{"formula": "LaRu2Ga2", "sg": "I4/mmm", "xc": "PBEsol+DMFT", "electronic specific-heat coefficient γ [mJ/(mol K²)]": 8.775}
{"formula": "Ir2RhCu", "sg": "P4mm", "xc": "PBEsol+DMFT", "electronic specific-heat coefficient γ [mJ/(mol K²)]": 7.224}
{"formula": "Ni2AuSn", "sg": "Fm-3m", "xc": "PBEsol+DMFT", "electronic specific-heat coefficient γ [mJ/(mol K²)]": 6.088}
{"formula": "NiIn2", "sg": "Fm-3m", "case": "+2% (001) biaxial strain", "xc": "PBEsol+DMFT", "electronic specific-heat coefficient γ [mJ/(mol K²)]": 3.657}
{"formula": "NbTaCo3Ag", "sg": "R3m", "xc": "PBEsol+DMFT", "electronic specific-heat coefficient γ [mJ/(mol K²)]": 13.200}
{"formula": "D019 Ti3Sn", "sg": "P63/mmc", "xc": "PBEsol+DMFT", "electronic specific-heat coefficient γ [mJ/(mol K²)]": 14.956}
{"formula": "Y2NiPdAs2", "sg": "Pmc21", "xc": "PBEsol+DMFT", "electronic specific-heat coefficient γ [mJ/(mol K²)]": 4.092}
{"formula": "Nb4W5 (100) surface", "sg": "I4/mmm", "case": "4.8-Å-thick slab", "xc": "PBEsol+DMFT", "electronic specific-heat coefficient γ [mJ/(mol K²)]": 31.275}
{"formula": "Zr2RuVN4", "sg": "P3m1", "case": "in the unit cell of Zr2NbVN4", "xc": "PBEsol+DMFT", "electronic specific-heat coefficient γ [mJ/(mol K²)]": 19.040}
{"formula": "YTiB4", "sg": "P6/mmm", "case": "in the unit cell of YZrB4", "xc": "PBEsol+DMFT", "electronic specific-heat coefficient γ [mJ/(mol K²)]": 4.134}
{"formula": "Sc4Co2Sn5", "sg": "C2/m", "case": "in the unit cell of Y4Co2Sn5", "xc": "PBEsol+DMFT", "electronic specific-heat coefficient γ [mJ/(mol K²)]": 24.93}
{"formula": "ZrTaRu2", "sg": "P4/mmm", "xc": "PBEsol+DMFT", "electronic specific-heat coefficient γ [mJ/(mol K²)]": 7.952}
{"formula": "Heusler TiNi2Ga", "sg": "Fm-3m", "xc": "PBEsol+DMFT", "electronic specific-heat coefficient γ [mJ/(mol K²)]": 10.452}
{"formula": "Ti3Rh", "sg": "Pm-3m", "xc": "PBEsol+DMFT", "electronic specific-heat coefficient γ [mJ/(mol K²)]": 25.076}
{"formula": "Y4Rh3Pt", "sg": "P4/mmm", "xc": "PBEsol+DMFT", "electronic specific-heat coefficient γ [mJ/(mol K²)]": 10.280}
{"formula": "TiGaSi", "sg": "Cmcm", "case": "-1.2% (001) biaxial strain", "xc": "PBEsol+DMFT", "electronic specific-heat coefficient γ [mJ/(mol K²)]": 4.344}
{"formula": "1T-palladium diselenide (PdSe2)", "xc": "PBEsol+DMFT", "electronic specific-heat coefficient γ [mJ/(mol K²)]": 3.045}
{"formula": "FeMoSe4", "sg": "P2/c", "xc": "PBEsol+DMFT", "electronic specific-heat coefficient γ [mJ/(mol K²)]": 8.148}
{"formula": "ScHfCo2 (110) surface", "sg": "P4/mmm", "case": "8.8-Å-thick slab", "xc": "PBEsol+DMFT", "electronic specific-heat coefficient γ [mJ/(mol K²)]": 11.684}
{"formula": "Ti4CrS4", "sg": "I4/m", "case": "in the unit cell of V4CrS4", "xc": "PBEsol+DMFT", "electronic specific-heat coefficient γ [mJ/(mol K²)]": 10.152}
{"formula": "Ni3In2Te2", "sg": "C2/m", "case": "+1% (100) biaxial strain", "xc": "PBEsol+DMFT", "electronic specific-heat coefficient γ [mJ/(mol K²)]": 8.708}
{"formula": "In2V2O7 (110) surface", "sg": "C2/m", "case": "15.4-Å-thick slab", "xc": "PBEsol+DMFT", "electronic specific-heat coefficient γ [mJ/(mol K²)]": 18.63}
{"formula": "Ti3Co5", "sg": "Cmmm", "case": "uniaxial strain ∥ [001]: +0.5%", "xc": "PBEsol+DMFT", "electronic specific-heat coefficient γ [mJ/(mol K²)]": 20.904}
{"formula": "YRuP", "sg": "P-62m", "xc": "PBEsol+DMFT", "electronic specific-heat coefficient γ [mJ/(mol K²)]": 2.268}